crystal & space group & system & theory & result \\
\hline
MoBa$_2$O$_3$F$_4$ & Cc, no. 9 & - & r2SCAN & rms displacement of O along the a axis at 298 K 0.115 Å; rms displacement of O along the b axis at 298 K 0.109 Å; root-mean-square displacement of oxygen along the c axis at 298 K 0.111 Å; rms displacement of F along the a axis at 298 K 0.127 Å; rms displacement of F along the b axis at 298 K 0.116 Å; root-mean-square displacement of fluorine along the c axis at 298 K 0.124 Å \\
HfNbCSn & P6$_3$mc, no. 186 & (11-20) surface plane, d$_{slab}$ = 8.1 Å & LDA & near-Fermi-level density of states (DOS, window half-width ≈ 0.2 eV) 0.514 states/eV per atom \\